Calculated properties

We ran r2SCANh on Rb3NaLuTaO6 [C2] and found that its E_f is -2.57 eV atom⁻¹. When Li replacing Zn in Cu6Zn3Sn3Se4S8 [Cm, no. 8] (2a (0.84, 0, 0.17), allowed μi giving the lowest defect ΔHf) is calculated with r2SCAN with HSE06 band edges, the defect formation energy at mid-gap is 0.13 eV. When SrAgGa6 [P4/mmm, no. 123] is calculated with r²SCAN, the Ag 4d electron count per atom (filled states) is 9.6, the normalized first moment of the occupied Ag 4d projected density of states about EF is -5.92 eV, the Ga 4s electron count per atom (filled states) is 1.1, the normalized first moment of the occupied Ga 4s projected density of states about EF is -6.52 eV, the Ga 4p electron count per atom (filled states) is 2.2 and the normalized first moment of the occupied Ga 4p projected density of states about EF is -3.40 eV. We ran r2SCAN+U on ZnCr2O4 [Fd-3m] (at 300 K) and found that its frequency at which the normalised accumulated lattice thermal conductivity for 100 nm crystallites reaches 50% is 120 cm⁻¹ and its frequency at which the normalised accumulated lattice thermal conductivity for 100 nm crystallites reaches 90% is 276 cm⁻¹.